Calculations on monoclinic CoZr4S8 (space group No. 12) with r²SCAN yield a Drude plasma frequency of 2.14 eV, a r.m.s. Fermi speed of 3.33 ×10⁵ m/s, a resistivity–mean free path product (ρλ) of 37.6 ×10⁻¹⁶ Ω m², a lowest plasma frequency ωp of 1.07 eV, a Drude plasma energy (maximum over directions) of 2.54 eV and a ρλ product along the best axis of 27.8 ×10⁻¹⁶ Ω m².

Calculations on tetragonal AgInTe2 (space group No. 115) with r²SCAN yield a crystallographic density Dx of 5.83 g cm⁻³, an E_hull (compound itself excluded from the hull) of 10 meV atom⁻¹ and a cohesive energy per atom of 2.82 eV atom⁻¹. As measured, AgInTe2 (I-42d) has a cohesive energy of 2.68 eV per atom (mass spectrometry). As measured, AgInTe2 (chalcopyrite, I-42d) has a density of 6.08 g/cm³.

With r²SCAN, we obtain for Ca6Au5Sb (space group Immm) a reflectance at 450 nm of 41 %, a reflectance at 550 nm of 58 %, a reflectance at 633 nm of 55 % and a reflectance at 650 nm of 55 %.

Calculations on sodium replacing rubidium in trigonal Rb2HfF6 (space group No. 164) (1 in every 6 substituted) with MACE-MPA-0 (machine-learned potential) yield a substitution energy E_sub of 0.73 eV.

Calculations on K3Cr11S18 (space group C2/m) with r²SCAN yield a modulus of rigidity of 38.3 GPa, a Young's modulus of 94.8 GPa, a Poisson ratio of 0.24, a crystallographic density Dx of 3.48 g cm⁻³, a B of 58.1 GPa and a universal elastic anisotropy index of 0.43.

With HSE06+D3(BJ), we obtain for rhombohedral W2S3Se (space group No. 160) a theoretical Eg (direct) of 1.466 eV.

With r²SCAN, we obtain for Ta7Mo (space group Pmmm) a dip position in the reflection spectrum of 560 nm and a R at the reflectance dip of 44 %.

With r2SCAN+rVV10, we obtain for rhombohedral InSn3Sb(11-20) surface (space group No. 160) a surface energy per unit area of 0.72 J/m^2.

Calculations on cubic Eu3S4 (space group No. 220) with r²SCAN yield a μ_0M_s of 1.40 T and a P(EF) of 100 %.

Calculations on rhombohedral K2HgUI6 (space group No. 146) with r2SCAN+U yield an in-plane (ab) hole effective mass of 1.3 m_e and a c-axis hole effective mass of 1.9 m_e.

Calculations on rhombohedral Mg3CrTa3N8 (space group No. 166) with r²SCAN yield an E_coh with spin-orbit coupling of 5.79 eV atom⁻¹.

Calculations on Te in place of As at the interface of NiAl(001) on GaAs(001) (1.56×10¹⁴ per cm²) with HSE (remark: a lone dopant may differ; an idealized interface; the same calculation in r2SCAN failed its lab check on Si and Ge) yield a ΦBn of 0.47 eV and a φB,p of 0.88 eV.

Calculations on interstitial Nb in fergusonite LaNbO4 (space group C2/c) with HSE yield a (2+/+) thermodynamic transition level above the valence band edge of 3.45 eV, a (2+/+) thermodynamic transition level below the conduction band edge of 1.92 eV, a (+/0) thermodynamic transition level above the valence band edge of 4.26 eV, a (+/0) thermodynamic transition level below the conduction band edge of 1.11 eV, a (0/-) thermodynamic transition level above the valence band edge of 4.49 eV and a (0/-) thermodynamic transition level below the conduction band edge of 0.88 eV.

With r2SCAN+rVV10, we obtain for P2S7 (space group P-1) an energy offset between the first and second valence bands of 0.05 eV.

With r²SCAN, we obtain for CaHf4Rh5 (space group P4/mmm) a bulk modulus B of 127 GPa.

With HSE, we obtain for monoclinic Rb2Pu2HfS6 (space group No. 12) a theoretical Eg of 2.34 eV.